DFT results

crystal & space group & theory & result \\
\hline
hexagonal FeGa2Al6 & No. 189 & PBEsol+DMFT at 600 K with a fixed double counting & proportion of states on the magnetic ions at the poorer edge of the DMFT band gap, defined as 0 if the gap is absent or set by a broad band 0.00 %; electronic heat capacity coefficient by DMFT 15.3 mJ/(mol K²) \\
monoclinic Sc6Zr2O & No. 12 & DFT (r2SCAN) & energy above hull (E_hull) 59 meV/atom; energy of cohesion 4.93 eV atom⁻¹; density of states at the Fermi level 1.09 per eV per atom; γ_bare 23.13 mJ/(mol K²); calculated density 4.05 g/cm^3 \\
trigonal HfCo3Al2 & No. 164 & DFT (r2SCAN) & energy above hull (E_hull) 40 meV/atom; energy of cohesion 5.13 eV atom⁻¹; density of states at the Fermi level 0.26 per eV per atom; γ_bare 3.72 mJ/(mol K²); calculated density 8.74 g/cm^3; formation energy with SOC -0.512 eV atom⁻¹ \\
rhombohedral Sc2PSe & No. 166 & DFT (r2SCAN) & energy above hull (E_hull) 12 meV/atom; energy of cohesion 5.34 eV atom⁻¹; density of states at the Fermi level 0.39 per eV per atom; γ_bare 3.72 mJ/(mol K²); calculated density 4.23 g/cm^3 \\
hexagonal V2Fe3Co & No. 194 & PBEsol+DMFT & electronic specific heat coefficient 34.530 mJ/(mol K²) \\
double perovskite Sr2LuRuO6 & - & DFT (r2SCAN) & vibrational entropy S_vib at T = 50 K 17 J/(mol K); vibrational entropy S_vib at T = 100 K 65 J/(mol K); vibrational entropy S_vib at T = 200 K 158 J/(mol K); vibrational entropy S_vib at T = 298 K 233 J/(mol K); vibrational entropy S_vib at T = 600 K 388 J/(mol K); vibrational entropy S_vib at T = 1000 K 510 J/(mol K) \\
rhombohedral Li3Ag2F4 & No. 166 & r2SCAN, quasi-harmonic to first order, at constant pressure, with the electrons' part, if any & heat capacity at constant pressure at 300 K (r2SCAN) 208.8 J/(mol K) \\
hexagonal Gd3Ni8Al & No. 194 & DFT (r2SCAN) & energy above hull (E_hull) 49 meV/atom; energy of cohesion 4.76 eV atom⁻¹; density of states at the Fermi level 0.77 per eV per atom; γ_bare 21.7 mJ/(mol K²); calculated density 9.12 g/cm^3 \\
monoclinic La6Ag2CN & No. 14 & DFT (r2SCAN) & energy above hull (E_hull) 19 meV/atom; energy of cohesion 4.65 eV atom⁻¹; density of states at the Fermi level 0.84 per eV per atom; γ_bare 19.8 mJ/(mol K²); calculated density 6.67 g/cm^3 \\
Sc4NBr3Cl2 & C2/m & DFT (r2SCAN) & energy above hull (E_hull) 39 meV/atom; energy of cohesion 4.66 eV atom⁻¹; density of states at the Fermi level 0.15 per eV per atom; γ_bare 3.6 mJ/(mol K²); calculated density 3.92 g/cm^3 \\
Gd3Co3Ga & Cmcm & DFT (r2SCAN) & energy above hull (E_hull) 52 meV/atom; energy of cohesion 4.37 eV atom⁻¹; density of states at the Fermi level 0.67 per eV per atom; γ_bare 11.13 mJ/(mol K²); calculated density 8.64 g/cm^3 \\
orthorhombic V2FePd5 & No. 55 & DFT (r2SCAN) & energy above hull (E_hull) 9 meV/atom; energy of cohesion 4.58 eV atom⁻¹; density of states at the Fermi level 0.64 per eV per atom; γ_bare 12.00 mJ/(mol K²); calculated density 10 g/cm^3 \\